{"formula": "orthorhombic TaWIr₂", "sg": "#47", "xc": "DFT-r2SCAN", "mean interband ε″ (800–2500 nm)": 13}
{"formula": "famatinite Cu3SbS4", "sg": "I-42m", "observed": "band gap = 0.74 eV (famatinite, 298 K), density = 4.52 g/cm³ (famatinite)", "xc": "DFT-HSE06", "calculated direct gap E_g^dir [eV]": 0.82, "calculated E_gap with SO coupling [eV]": 0.81, "density [g/cm3]": 4.64, "decomposition energy (negative if stable) [meV atom⁻¹]": -35}
{"formula": "triclinic Ba₂V₃HP₆O₂₂", "sg": "#2", "xc": "r2SCAN+U", "elastic stiffness C45 [GPa]": 9.9, "elastic stiffness C46 [GPa]": -13.3, "elastic stiffness C56 [GPa]": -9.6}
{"formula": "orthorhombic ScNbO₄", "sg": "#30", "case": "vanadium substituting for scandium, under the most favorable growth conditions for the defect", "xc": "r2SCAN with HSE06 band edges", "formation energy (charge +2, Fermi level at VBM) [eV]": -5.23, "formation energy (charge +1, Fermi level at VBM) [eV]": -2.85, "formation energy (charge 0, Fermi level at VBM) [eV]": 0.11, "formation energy (charge -1, Fermi level at VBM) [eV]": 4.17}